According to r²SCAN, SrSc<sub>2</sub>F<sub>8</sub> (#12) has a magnetic moment of 0.00 μB/formula unit.
At the GGA-PBE level, CoFe (Cmmm) shows a net moment per formula unit of 4.37 μB.
At the r²SCAN level, Mn<sub>6</sub>Ga<sub>2</sub>Al<sub>5</sub>Sn (#129) shows a net moment of 0.00 μB/formula unit.
At the r2SCAN+rVV10 level, Sb2Se (P-3m1) shows a total magnetic moment of 0.00 μB/formula unit.
According to r2SCAN+rVV10, MgSb<sub>2</sub>(BF<sub>4</sub>)<sub>2</sub>F<sub>6</sub> (#146) has a magnetic moment of 0.00 μB/formula unit.
At the r2SCAN+rVV10 level, K<sub>2</sub>Ca<sub>2</sub>(CO<sub>3</sub>)<sub>3</sub> (#146) shows a net magnetic moment of 0.00 μB per formula unit.
At the r2SCANh level, Ag<sub>4</sub>Ga<sub>3</sub>Cr(SO<sub>4</sub>)<sub>8</sub> (#12) (remark: the magnetic order is undecided) shows a magnetic moment of 3.00 μB/formula unit.
According to r²SCAN, Mg2SnS4 (I-4) has a total magnetic moment of 0.00 μB per formula unit.
At the r²SCAN level, Ca2ZnAl2GeSi2 (P3m1) shows a net magnetic moment of 0.00 μB/formula unit.
At the GGA-PBEsol level, Y2FeC2 (C2/m) (remark: other calculations of this phase find no net moment) shows a total spin moment of 0.59 μB/formula unit.
According to r2SCAN+rVV10, Al2NbVTe6 (P1) has a total magnetic moment per formula unit of 0.82 μ_B.
According to r2SCAN+U, BaCrF<sub>4</sub> (#148) has a total magnetic moment per formula unit of 4.00 μB.
According to r2SCAN+rVV10, Hf<sub>3</sub>Bi (#86) has a total magnetic moment of 0.00 μB per formula unit.
At the r2SCAN+rVV10 level, Li<sub>5</sub>Sn<sub>2</sub> (#166) shows a net moment per formula unit of 0.00 μB.
According to LAK, barium iron tantalate (Ba<sub>2</sub>FeTaO<sub>6</sub>) (#123) (remark: other calculations of this phase find no net moment) has a magnetic moment of 4.86 μB/formula unit.
According to r2SCAN+rVV10, silver antimony sulfide (AgSbS<sub>2</sub>) (#13) has a magnetic moment of 0.00 μB per formula unit.